Simulation summary

wurtzite GaN (P63mc), C on N's site next to interstitial Ga by HSE06 hybrid DFT → trap level Et − Ev (+2/0) 2.46 eV, trap depth Ec − Et (+2/0) 0.74 eV
TaRh5Al4 (P4/mmm, #123) by r2SCAN meta-GGA → ε2 at 0.5 eV excluding the intraband (Drude) term 35, ε2 at 0.75 eV excluding the intraband (Drude) term 22, ε2 at 1 eV excluding the intraband (Drude) term 25, ε2 at 1.25 eV excluding the intraband (Drude) term 29, ε2 at 1.5 eV excluding the intraband (Drude) term 29, ε2 at 2 eV excluding the intraband (Drude) term 16
MoP (P-6m2, #187), dilute solid solution of titanium by r2SCAN meta-GGA (remark: it replaces Mo) → ΔH_soln (at solute saturation) 0.24 eV, relaxation volume ΔV_rel 1.3 Å³ per solute atom
SrO2 (001) (I4/mmm)/CaGa2As2 (10-14) (R-3m) heterointerface by r²SCAN+rVV10 with HSE06 band edges → valence-band offset (SrO2 minus CaGa2As2) -2.86 eV, conduction-band offset (SrO2 minus CaGa2As2) 1.44 eV
RbLiSrI4 (P21/m) by r²SCAN+rVV10 → energy above the ground-state hull 29 meV per atom, cohesive energy of the solid 3.16 eV/atom, density 4.10 g cm⁻³, heat of formation with spin-orbit effects included -1.686 eV/atom
Ca3EuCl4F4 (P4mm, #99) by r2SCAN meta-GGA → n-type DOS effective mass 0.58 m₀, Nc at 300 K 1.1e+19 cm^-3, energy separation to the next conduction band of the same spin 0.41 eV, energy offset to the CBM of the other spin channel 0.18 eV, valence band DOS mass 23 m₀, hole effective density of states (Nv) at 300 K 2.7e+21 cm^-3
Co2Al3 (P-3m1, #164), +2% biaxial strain parallel to (11-20) by LDA (VWN) → average DOS within approximately ±0.2 eV of the Fermi level 0.808 states/eV per atom
PbFe2(AsO4)2(OH)2 (C2/m, #12), 300 K by r²SCAN+U → median MFP of heat-carrying phonons 6.0 nm, median speed of heat-carrying phonons 2.2 km/s, thermal-conductivity-weighted median phonon lifetime 4.1 ps
2-MnP4 (P-1, #2) by r2SCAN meta-GGA → calculated E_gap 0.6 eV; vs expt.: MnP4 (monoclinic 8-layer (8L), C2/c): band gap = 0.28 eV (single crystal, thermal gap, twice the resistivity activation energy, resistivity vs temperature)
YAsP4 (P21/m), at 600 K by r2SCAN meta-GGA → median MFP of heat-carrying phonons 34 nm, median speed of heat-carrying phonons 3.0 km/s, thermal-conductivity-weighted median phonon lifetime 9.8 ps
CuMnRhSe4 (Imma, #74) by r²SCAN + spin-orbit coupling → magnetic anisotropy energy density 0.14 MJ/m³, anisotropy energy E_ani 0.12 meV per magnetic atom, magnetocrystalline anisotropy field μ₀H_A 1.3 T, magnetic hardness parameter √(K/(μ₀M_s²)) 1.61, BH_max limit 13 kJ/m³, spin-only magnetisation 0.26 T
(10-11)-oriented 6H-BaFeO3 surface (P63/mmc, #194), terminated by Ba2O5 over O by r2SCAN meta-GGA → work function Φ 4.3 eV
α-quartz-type GaAsO4 by r²SCAN + spin-orbit coupling → valence-band spin splitting 1 meV, spin splitting of the conduction band 0.00 meV
WCo5 (P-62m, #189) by r2SCAN meta-GGA → ε2 at 3 eV excluding the intraband (Drude) term 27, ε2 at 5 eV excluding the intraband (Drude) term 8.8
chalcopyrite AgGaTe2 by r²SCAN+rVV10 → principal component of the electric field gradient at the tellurium site -28.5 ×10²¹ V/m², Te-site field-gradient asymmetry parameter 0.78
Sr2PtCu2 (Immm, #71) by r2SCAN meta-GGA → bare intraband plasma frequency ħω_p 4.23 eV, minimum Drude plasma frequency over polarization directions 2.98 eV, lowest volume plasmon energy Ep 6.61 eV, plasmonic FOM (−Re ε/Im ε) at 633 nm 0.22, solar energy absorption of an opaque layer 47 %, daylight transmission at 10 nm thickness 44 %
Sr2PuS4 (Pbam, #55) by r²SCAN+rVV10 → hole effective density of states (Nv) at 300 K 5.4e+19 cm^-3, splitting between the top valence band and the next same-spin band 0.07 eV, ΔE to VB top of opposite spin 0.60 eV
IrCu2Zn8 (Immm, #71) by r2SCAN meta-GGA → ε2 at 0.5 eV excluding the intraband (Drude) term 43, ε2 at 0.75 eV excluding the intraband (Drude) term 34, ε2 at 1 eV excluding the intraband (Drude) term 50, ε2 at 1.25 eV excluding the intraband (Drude) term 42, ε2 at 1.5 eV excluding the intraband (Drude) term 31, ε2 at 2 eV excluding the intraband (Drude) term 17
HfNiCuZn (F-43m, #216) by r2SCAN meta-GGA → N(EF) with SOC 0.61 per eV per atom, E_coh (SOC) 4.28 eV/atom
(101)-oriented Hg3ZnSe4 surface (I-42m, #121) by r²SCAN+rVV10 → γ_surf 0.4 J/m²
Ti2Mo2Au6N3 (R-3m) by r2SCAN meta-GGA → atomic volume 14 Å3/atom
PbAg2GeO4 (I222, #23), at 8 GPa by DFT (PBEsol) → calculated smallest direct gap 1.085 eV
Rb2TbYO4 (P-3m1, #164), barium substitutional on rubidium (Ba_Rb), in the growth limit that most favours this defect by r²SCAN with HSE06 band edges (remark: further charges may be stable) → E_form (EF at midgap) -0.21 eV
Sr4In3 (R-3, #148) by r2SCAN meta-GGA → stiffness matrix element C11 51.8 GPa, stiffness matrix element C12 18.3 GPa, stiffness matrix element C13 12.8 GPa, stiffness matrix element C33 56.0 GPa, stiffness matrix element C44 15.6 GPa, stiffness matrix element C14 -2.3 GPa
V9GaGe2 (Pmmm) by r2SCAN meta-GGA → atomic volume 13 Å3/atom
PbZrO3/BaZrO3 interface grown on PbZrO3(001) by a dielectric-dependent hybrid + spin-orbit coupling → valence-band offset (PbZrO3 minus BaZrO3) 1.019 eV, calculated Eg(PbZrO3) 3.495 eV, calculated Eg(BaZrO3) 5.262 eV
Ca6N3H2Br (P-3m1, #164) by r2SCAN meta-GGA → calculated E_gap 2.5 eV
Nb (110) (Im-3m) deposited on LaOS (110) (Cmce) by r²SCAN+rVV10 with HSE06 band edges (remark: this method failed a lab check: a barrier's change between two metals on one substrate) → barrier height ΦBn 1.06 eV, barrier height ΦBp 1.46 eV
VW2Cr (Fm-3m, #225) by r2SCAN meta-GGA → reflectance at a wavelength of 450 nm 59 %, reflectance at a wavelength of 550 nm 57 %, reflectance at a wavelength of 633 nm 56 %, reflectance at a wavelength of 650 nm 56 %
AlCl3 (C2/m) by r²SCAN+rVV10 → valence band DOS mass 2.0 m₀, hole effective density of states (Nv) at 300 K 7.1e+19 cm^-3, splitting of the top two valence bands 0.20 eV
Ba2CdCl6 (P21/c, #14) by r²SCAN+rVV10 → Cd–Cl nearest-neighbor distance 2.57 Å, Ba–Cl nearest-neighbor distance 3.11 Å
stannite Cu2ZnGeSe4 (I-42m), Sb on Ge's site by r²SCAN with HSE06 band edges → ZPL for capture of a valence-band hole (initial charge state 0) 0.50 eV, lattice relaxation energy for hole capture by the 0 charge state 0.19 eV, avg. phonon energy (h⁺ capture at q = 0) 20 meV, lower-bound Huang-Rhys factor for capture of a hole by the defect with charge 0 9.3, classical hole capture barrier from the configuration coordinate diagram (initial charge 0) 0.13 eV, PL peak position for radiative hole capture by the 0 charge state 0.31 eV